AuInS in P21/c by r2SCAN meta-GGA → electronic permittivity 12.4, ionic permittivity 6.15, refractive index 3.52, birefringence 1.186, reflectance below the gap 0.311, electronic polarisability 13.1 Å³ per formula unit
Ba3Au in Pnma by r2SCAN meta-GGA → log moment slope with log volume 0.16, hydrostatic bulk modulus 12.0 GPa
Rh2Al3 in P-3m1 by TM → density of states within about 0.2 eV of the Fermi level 0.576 states/eV per atom
Ca3In2O6 in Pmc21 by r2SCANh → volume 13.2 Å³/atom
Sr3Zn2 in P4/mbm by r2SCAN meta-GGA → states at the Fermi level 0.92 per eV per atom
Sr4RhCl3 in P2/c by r2SCAN+rVV10 → states at the Fermi level 0.19 per eV per atom
Cu2HgGeSeS3 in Cm, substitutional N impurity at the Se site, Δμ at the growth limit of lowest defect ΔH_f by r2SCAN with HSE06 band edges → formation energy with Fermi level at valence band top (charge 0) 3.25 eV, formation energy with Fermi level at valence band top (charge -1) 3.29 eV
PtCu in Pmc21, (110) face, t_film = 11.4 Å by r2SCAN meta-GGA → density of states within about 0.2 eV of the Fermi level 0.723 states/eV per atom
Mn3VBr8 in R-3m by HSE06 hybrid DFT → theoretical band gap 3.78 eV
Mo5W4Al in P4/mmm, on the lattice of Ta5W4Al by PBEsol+DMFT → largest lasting moment of a d shell in the paramagnet 0.231 μB, largest instantaneous moment of a d shell 1.769 μB, mass enhancement of the quasiparticles 1.114
ZrAuIn2 in P4/mmm by OFR2 → volume 20.2 Å³/atom
NaMgCuSe2 in P2/c by rev-vdW-DF2 (remark: doubtful) → hole mass (harmonic mean over directions) 0.888 m_e